- orthorhombic Hg2BeTe3 (Cmc2_1, No. 36), Co_Hg center: r²SCAN+rVV10 with HSE06 band edges ZPL energy for hole capture by the -1 charge state 0.90 eV, relaxation energy E_rel (hole capture, initial charge -1) 0.16 eV, average phonon energy ⟨ħω⟩ for hole trapping at a defect of charge -1 17 meV, lower bound on the electron–phonon coupling strength (Huang–Rhys S) for hole capture at defect charge -1 9.3, classical nonradiative hole-trapping barrier (defect charge -1 before capture) 0.87 eV, luminescence peak if a centre of charge -1 captures a hole radiatively 0.74 eV
- monoclinic ZrNbVWO10 (P2, No. 3): TASK excess of the minimum direct energy gap over Eg (DFT, TASK functional) 0.06 eV
- triclinic Li2BeSiTe4 (P1, No. 1): PBEsol+D3 hole conductivity effective mass (directional harmonic mean) 0.608 m_0
- tetragonal TiPt2Cu (I4/mmm, No. 139): r²SCAN+rVV10 bulk modulus K 236 GPa